Simulation summary

ZnPt3O6 (Cmmm) | Boltzmann equation in the hybrid HSE06 | share of the lattice thermal conductivity that is tunnelling between modes at 300 K by the Boltzmann equation in HSE06: 0.90 % | ratio of the best direction's lattice thermal conductivity to the worst's at 300 K by the Boltzmann equation in HSE06: 1.81 | lattice thermal conductivity in its worst direction at 300 K by the Boltzmann equation in HSE06: 16.93 W/(m K) | mean width of the phonons, as a share of their frequency, at 300 K by the Boltzmann equation in HSE06: 1.32 % | mean lattice thermal conductivity in HSE06 at 300 K: 23.3 W/(m K)
As1 P1 Si1 Zn1 (I2_12_12_1) | Boltzmann equation in the hybrid HSE06 | share of the lattice thermal conductivity that is tunnelling between modes at 300 K by the Boltzmann equation in HSE06: 0.44 % | ratio of the best direction's lattice thermal conductivity to the worst's at 300 K by the Boltzmann equation in HSE06: 1.05 | lattice thermal conductivity in its worst direction at 300 K by the Boltzmann equation in HSE06: 19.27 W/(m K) | mean width of the phonons, as a share of their frequency, at 300 K by the Boltzmann equation in HSE06: 0.72 % | mean lattice thermal conductivity in HSE06 at 300 K: 19.8 W/(m K)
Ag2BeGeSe4 (I-4) | Boltzmann equation in the hybrid HSE06 | share of the lattice thermal conductivity that is tunnelling between modes at 300 K by the Boltzmann equation in HSE06: 10.46 % | ratio of the best direction's lattice thermal conductivity to the worst's at 300 K by the Boltzmann equation in HSE06: 1.32 | lattice thermal conductivity in its worst direction at 300 K by the Boltzmann equation in HSE06: 0.93 W/(m K) | mean width of the phonons, as a share of their frequency, at 300 K by the Boltzmann equation in HSE06: 4.10 % | mean lattice thermal conductivity at 300 K by the Boltzmann equation in HSE06: 1.13 W/(m K) | mean lattice thermal conductivity in HSE06 at 300 K in grains of 20 nm: 0.551 W/(m K)
Mg2GaAsN4 (Pmn21) | Boltzmann equation in the hybrid HSE06 | share of the lattice thermal conductivity that is tunnelling between modes at 300 K by the Boltzmann equation in HSE06: 0.37 % | ratio of the best direction's lattice thermal conductivity to the worst's at 300 K by the Boltzmann equation in HSE06: 1.46 | lattice thermal conductivity in HSE06 at 300 K in the worst direction: 46.8 W/(m K) | mean width of the phonons, as a share of their frequency, at 300 K by the Boltzmann equation in HSE06: 0.52 % | mean lattice thermal conductivity at 300 K by the Boltzmann equation in HSE06: 61.00 W/(m K)